Task: estimate the DFT (r2SCAN) result for URhKS$_{3}$ (space group Cmcm, #63).
Answer: μ_Rh -0.23 Bohr magnetons and μ_U 1.32 Bohr magnetons

Q: What does DFT (r2SCAN) give for CuBi$_{3}$O$_{6}$ (space group Cmc2$_{1}$, #36)?
A: The μ_Cu is 0.13 Bohr magnetons.

Q: What does DFT (r2SCAN) give for La6MnSn2S14 (space group P3)?
A: The μ_Mn is 4.34 Bohr magnetons.

Task: estimate the DFT (r2SCAN) result for Pt$_{3}$Ni$_{3}$Co$_{2}$ (space group Pmmm, #47).
Answer: μ_Co 2.16 Bohr magnetons

Task: estimate the DFT (r2SCAN) result for Ni$_{2}$Sr$_{2}$GeN (space group Immm, #71).
Answer: μ_Ni 0.36 Bohr magnetons, μ_Ge 0.04 Bohr magnetons and μ_N 0.21 Bohr magnetons

Task: estimate the DFT (r2SCAN) result for FeCu$_{3}$Se$_{4}$ (space group Pmn2$_{1}$, #31).
Answer: μ_Fe 3.34 Bohr magnetons

Task: estimate the r2SCAN+rVV10 result for NpTl$_{3}$Br$_{7}$ (space group Cm, #8).
Answer: μ_Np 2.98 Bohr magnetons

Task: estimate the DFT (r2SCAN) result for AuNb$_{3}$ (space group Pm$\bar{3}$n, #223).
Answer: μ_Nb 0.14 Bohr magnetons and μ_Au 0.04 Bohr magnetons

Q: What does DFT (r2SCAN) give for MnCrAs$_{2}$ (space group Pmma, #51)?
A: The μ_Cr is 3.16 Bohr magnetons and the μ_Mn is 3.77 Bohr magnetons.

Q: What does DFT (r2SCAN) give for Zr$_{4}$Mg$_{2}$Sc (space group Cmmm, #65)?
A: The μ_Sc is 0.29 Bohr magnetons.

Task: estimate the r2SCAN+rVV10 result for CrPd$_{2}$Se$_{6}$ (space group C2/m, #12).
Answer: μ_Cr 2.80 Bohr magnetons

Q: What does DFT (r2SCAN) give for K2PtNpO6 (space group I4/mmm)?
A: The μ_Pt is 0.48 Bohr magnetons and the μ_Np is -0.42 Bohr magnetons.

Q: What does DFT (r2SCAN) give for Tl2Ag2NpS4 (space group C2/m)?
A: The μ_Np is 2.99 Bohr magnetons.

Q: What does r2SCAN+U give for NiPtCrO6 (space group P-31c)?
A: The μ_Ni is 1.77 Bohr magnetons, the μ_Pt is 0.30 Bohr magnetons, the μ_Cr is -1.75 Bohr magnetons and the μ_O is 0.31 Bohr magnetons.

Task: estimate the DFT (r2SCAN) result for FeNbB (space group P$\bar{6}$2m, #189).
Answer: μ_Nb -0.03 Bohr magnetons

Task: estimate the DFT (r2SCAN) result for Eu$_{2}$BN$_{2}$Cl (space group R$\bar{3}$m, #166).
Answer: μ_Eu 6.69 Bohr magnetons and μ_N -0.03 Bohr magnetons